With DFT-r2SCAN, we obtain for scheelite-type europium(II) tungstate an electron mass (in the ab plane) of 1.5 m_e and an electron mass (along c) of 8.0 m_e.
Calculations on orthorhombic erbium orthoferrite with r2SCAN+U yield an electron mass (along a) of 2.2 m_e, an electron mass (along c) of 5.2 m_e and an electron mass (along b) of 7.0 m_e.
With DFT-r2SCAN, we obtain for NaCuThS3 (space group Cmcm) an electron mass (along a) of 0.90 m_e, an electron mass (along b) of 1.1 m_e and an electron mass (along c) of 2.3 m_e.
Calculations on BaSmCuSe2S (space group Cmcm) with r2SCAN+rVV10 yield an electron mass (along a) of 0.33 m_e, an electron mass (along b) of 0.68 m_e and an electron mass (along c) of 0.84 m_e.
With DFT-r2SCAN, we obtain for RbSi2BO6 (space group P212121) an electron mass (along a) of 0.50 m_e, an electron mass (along b) of 0.52 m_e and an electron mass (along c) of 0.52 m_e.
With DFT-r2SCAN, we obtain for Be1 O4 Zn3 (space group Pmn21) an electron mass (along c) of 0.30 m_e, an electron mass (along a) of 0.30 m_e and an electron mass (along b) of 0.31 m_e.
Calculations on Ag1 Bi3 Te5 (space group C2/m) with r2SCAN+rVV10 yield an electron mass (along b) of 0.18 m_e, an electron mass (normal to the bc plane) of 0.38 m_e and an electron mass (along c) of 0.47 m_e.
With DFT-r2SCAN, we obtain for F3 Fr1 (space group P212121) an electron mass (along a) of 10 m_e and an electron mass (along b) of 28 m_e.
Calculations on Sr2ScOsO6 (space group P21/c) with DFT-r2SCAN yield an electron mass (along b) of 0.48 m_e and an electron mass (along a) of 0.53 m_e.
Calculations on FeAlCrO4 (space group C2/c) with r2SCAN+U yield an electron mass (along b) of 0.74 m_e, an electron mass (normal to the bc plane) of 1.1 m_e and an electron mass (along c) of 1.7 m_e.
Calculations on As1 Hg1 Li1 (space group Fddd) with DFT-r2SCAN yield an electron mass (along b) of 0.18 m_e, an electron mass (along c) of 0.39 m_e and an electron mass (along a) of 0.62 m_e.
With DFT-r2SCAN, we obtain for Mg3UN4 (space group I4/mmm) an electron mass (along c) of 40 m_e.
With r2SCAN+rVV10, we obtain for Br3 Cl4 Nb3 Se1 (space group P3m1) an electron mass (in the ab plane) of 5.9 m_e and an electron mass (along c) of 1.7 m_e.
With r2SCAN+rVV10, we obtain for Na3 Te4 U1 (space group P2/c) an electron mass (at 3° from c) of 4.9 m_e.
With DFT-r2SCAN, we obtain for Li1 Na2 S4 U1 (space group P2/m) an electron mass (at 2° from the normal to the bc plane) of 12 m_e, an electron mass (along b) of 14 m_e and an electron mass (at 2° from c) of 22 m_e.
With DFT-r2SCAN, we obtain for Lu5 O12 Y3 (space group I212121) an electron mass (along c) of 0.49 m_e, an electron mass (along a) of 0.50 m_e and an electron mass (along b) of 0.50 m_e.